When Ba2ZnIn3 in Cm is calculated with PET-MAD-S 1.6 (machine-learned potential), the lowest q = 0 optical phonon frequency ν_opt (minus sign if imaginary) is 64.97 cm-1.
When KB3S5 in P1 (+1.2% [010] uniaxial strain) is calculated with r²SCAN, the lowest q = 0 optical phonon frequency ν_opt (minus sign if imaginary) is 70.45 cm-1.
We ran r²SCAN+D4 on BaHBrCl in Pm (under biaxial strain of +1% in the (001) plane) and found that its lowest q = 0 optical phonon frequency ν_opt (minus sign if imaginary) is 46.86 cm-1, its average ε_∞ is 2.992 and its mean long-wavelength refractive index is 1.730.
When ClF in P21/c is calculated with r²SCAN+D3(BJ), the lowest q = 0 optical phonon frequency ν_opt (minus sign if imaginary) is 52.28 cm-1.
When AgBiSTe in R3m is calculated with PBEsol, the lowest q = 0 optical phonon frequency ν_opt (minus sign if imaginary) is 62.72 cm-1.
When FeGa2Te4 in P-42m (-3.6% strain along [001], no Poisson relaxation) is calculated with PET-OMat-S (machine-learned potential) (remark: not the ground state), the lowest q = 0 optical phonon frequency ν_opt (minus sign if imaginary) is 54.12 cm-1.
We ran PBEsol on Ca2AlAsO6 in Fm-3m (in the unit cell of Sr2AlAsO6) and found that its lowest q = 0 optical phonon frequency ν_opt (minus sign if imaginary) is -185.3 cm-1, its average ε_∞ is 4.108, its mean long-wavelength refractive index is 2.027 and its birefringence (n_e − n_o) is 0.000.
When Mo2Ru3Ni in P3m1 (shear strain of +1.5% between the [11-20] and [1-100] directions) is calculated with PBEsol, the lowest q = 0 optical phonon frequency ν_opt (minus sign if imaginary) is 66.72 cm-1.
When wurtzite silicon carbide (shear strain of +3.6% between the [11-20] and [1-100] directions) is calculated with r²SCAN, the lowest q = 0 optical phonon frequency ν_opt (minus sign if imaginary) is 268.7 cm-1.
We ran PBEsol on BaLaPd2P2 in P-3m1 (under 1.5 GPa pressure) and found that its lowest q = 0 optical phonon frequency ν_opt (minus sign if imaginary) is 71.73 cm-1.
When half-Heusler TiIrAs in F-43m (under 2 GPa pressure) is calculated with vdW-DF-C09, the lowest q = 0 optical phonon frequency ν_opt (minus sign if imaginary) is 207.8 cm-1.
We ran PBEsol on tetragonal yttrium niobate in I41/a (-1.5% [001] uniaxial strain) and found that its lowest q = 0 optical phonon frequency ν_opt (minus sign if imaginary) is 107.7 cm-1, its average ε_∞ is 4.903, its mean long-wavelength refractive index is 2.214 and its birefringence (n_e − n_o) is -0.072.
When CdHg2SeTe2 in I-4m2 is calculated with LDA, the lowest q = 0 optical phonon frequency ν_opt (minus sign if imaginary) is 24.04 cm-1.
We ran r²SCAN+rVV10 on ordered Zr0.25Ti0.75S1.75Se0.25 in P3m1 and found that its lowest q = 0 optical phonon frequency ν_opt (minus sign if imaginary) is 22.18 cm-1.
We ran optB88-vdW on 1T-hafnium disulfide and found that its lowest q = 0 optical phonon frequency ν_opt (minus sign if imaginary) is 146.7 cm-1.
When ordered Mg0.4Cd0.6S0.6Se0.4 in R3m (under biaxial strain of -3% in the (0001) plane) is calculated with r²SCAN, the lowest q = 0 optical phonon frequency ν_opt (minus sign if imaginary) is 24.06 cm-1.